First-principles data

RbLaHgTe₃ (Cmcm) by r2SCAN+rVV10 -> electric field gradient (EFG) V_zz at rubidium nuclei 0.62 ×10²¹ V/m², Rb NQCC (absolute value) 1.99 MHz, highest Rb NQR frequency 1.01 MHz, electric field gradient (EFG) V_zz at lanthanum nuclei 4.79 ×10²¹ V/m²
Ba2Mg2SeS3 (Pmm2), +2% uniaxial strain along [001], other dimensions held by PBEsol -> frequency of the lowest Γ-point optical mode (negative values denote imaginary frequencies) 46.57 1/cm, relative permittivity ε_r (electronic contribution, averaged over directions) 5.342, orientationally averaged refractive index in the long-wavelength limit 2.311
epsilon-InSe (P-6m2), +1.5% uniaxial strain along [11-20] by MACE-MPA-0+D3(BJ) (machine-learned potential) -> E(ε) − E(0) 1.113 meV/atom, uniaxial stress σ (positive in tension) 0.776 GPa
Pt(100) contact to ML GaTe by r2SCAN+rVV10 -> work per unit area to rigidly separate the interface 1.56 J m-2, interfacial separation d_int 2.31 Å, work function Φ of the contact 5.82 eV, vacuum-level shift ΔE_vac upon sheet adsorption -1.35 eV